First-principles data

SrCuSF (space group #129) | r2SCAN | mean coefficient of linear thermal expansion at room temperature: 21.20 ×10⁻⁶ K⁻¹ | Grüneisen constant γ at room temperature: 2.072 | C_p at room temperature: 96.24 J/(mol K) | S_298.15: 132.12 J/(mol K)
CuMn4AlSe8 (space group #216) | r2SCAN | phonon contribution to the entropy (T = 50 K): 59 J/(mol K) | phonon contribution to the entropy (T = 100 K): 181 J/(mol K) | phonon contribution to the entropy (T = 200 K): 372 J/(mol K) | phonon contribution to the entropy (T = 298 K): 501 J/(mol K) | phonon contribution to the entropy (T = 600 K): 738 J/(mol K) | phonon contribution to the entropy (T = 1000 K): 916 J/(mol K)
Mg2In12Sn5 (space group #12) | r2SCAN | E_coh: 2.51 eV/atom | electronic DOS g(E_F): 0.43 per eV per atom | band-structure Sommerfeld coefficient γ_band: 19.4 mJ/(mol K²) | density: 6.54 g/cm^3 | SOC-corrected formation energy: 0.037 eV/atom
LaNi2Cu (space group #160) | r2SCAN | E_hull: 55 meV/atom | E_coh: 4.47 eV/atom | electronic DOS g(E_F): 0.70 per eV per atom | band-structure Sommerfeld coefficient γ_band: 6.64 mJ/(mol K²) | density: 7.58 g/cm^3
CoPtAl2 (space group #4) | PBEsol+DMFT | Sommerfeld constant: 12.216 mJ/(mol K²)
YRh2GaSi (space group #129) | PBEsol+DMFT | Sommerfeld constant: 7.050 mJ/(mol K²)
Rb6MnInO6 (space group #4) | harmonic phonons (r2SCAN+U, with PBEsol+U's Born charges) | upper limit over lower limit of the lowest-frequency gap in the r2SCAN+U phonon spectrum (set to 1 without a gap): 1.05 | phonon zero-point energy E_ZP from r2SCAN with a Hubbard U correction: 37.8 meV/atom | vibrational entropy at 298 K (r2SCAN+U): 489 J/(mol K) | harmonic isochoric heat capacity at 298 K from r2SCAN with a Hubbard U correction: 312 J/(mol K)
BaSrHfZrO6 (space group P21) | r2SCAN | phonon contribution to the entropy (T = 50 K): 22 J/(mol K) | phonon contribution to the entropy (T = 100 K): 74 J/(mol K) | phonon contribution to the entropy (T = 200 K): 173 J/(mol K) | phonon contribution to the entropy (T = 298 K): 250 J/(mol K) | phonon contribution to the entropy (T = 600 K): 406 J/(mol K) | phonon contribution to the entropy (T = 1000 K): 529 J/(mol K)
ScTi2Pt3 (space group P2/m) | r2SCAN | E_hull: 61 meV/atom | E_coh: 6.13 eV/atom | electronic DOS g(E_F): 0.58 per eV per atom | band-structure Sommerfeld coefficient γ_band: 8.22 mJ/(mol K²) | density: 12.45 g/cm^3 | SOC-corrected formation energy: -1.043 eV/atom
Zr3TiZn2 (space group #65) | r2SCAN | E_hull: 26 meV/atom | E_coh: 4.31 eV/atom | electronic DOS g(E_F): 0.81 per eV per atom | band-structure Sommerfeld coefficient γ_band: 11.46 mJ/(mol K²) | density: 6.52 g/cm^3
La3Os2O10 (space group #12) | r2SCAN | constant-volume heat capacity (Cv, 50 K): 58 J/(mol K) | constant-volume heat capacity (Cv, 100 K): 132 J/(mol K) | constant-volume heat capacity (Cv, 200 K): 237 J/(mol K) | constant-volume heat capacity (Cv, 298 K): 292 J/(mol K) | constant-volume heat capacity (Cv, 600 K): 350 J/(mol K) | constant-volume heat capacity (Cv, 1000 K): 364 J/(mol K)
Rb2KH3 (space group Immm) | r2SCAN+rVV10 | phonon contribution to the entropy (T = 50 K): 35.4 J/(mol K) | phonon contribution to the entropy (T = 100 K): 78.0 J/(mol K) | phonon contribution to the entropy (T = 200 K): 133.2 J/(mol K) | phonon contribution to the entropy (T = 298 K): 174.6 J/(mol K) | phonon contribution to the entropy (T = 600 K): 263.4 J/(mol K) | phonon contribution to the entropy (T = 1000 K): 336.0 J/(mol K)
Ru2Sn3 (space group #54) | r2SCAN | E_hull: 0.0 meV/atom | E_coh: 4.63 eV/atom | electronic DOS g(E_F): 0.04 per eV per atom | band-structure Sommerfeld coefficient γ_band: 0.40 mJ/(mol K²) | density: 9.69 g/cm^3 | SOC-corrected formation energy: -0.147 eV/atom
TaRh3(0001) (space group #194), film thickness 11.0 Å | PBEsol+DMFT | Sommerfeld constant: 17.372 mJ/(mol K²)
Hf3CoPd2Al3 (space group #189) | r2SCAN | E_hull: 31 meV/atom | E_coh: 5.42 eV/atom | electronic DOS g(E_F): 0.65 per eV per atom | band-structure Sommerfeld coefficient γ_band: 13.68 mJ/(mol K²) | density: 9.86 g/cm^3 | SOC-corrected formation energy: -0.663 eV/atom
Mg2IrPd (space group #123) | r2SCAN | E_hull: 18 meV/atom | E_coh: 4.21 eV/atom | electronic DOS g(E_F): 0.29 per eV per atom | band-structure Sommerfeld coefficient γ_band: 2.72 mJ/(mol K²) | density: 9.56 g/cm^3 | SOC-corrected formation energy: -0.530 eV/atom